First-principles data

formula; space group; case; method; remark; net magnetic moment [μB/atom]
PtCo2Ti; P4/mmm; -2.25% biaxial strain parallel to (001); LDA (VWN); -; 0.43
TiGe2O6; P4_2/mnm; -; HSEsol; -; 0.00
MnCu2SiS4; I-42m; -; DFT-r2SCAN; -; 0.00
MoGd2O5; P4/m; -; DFT-r2SCAN; the magnetic order is undecided; 0.00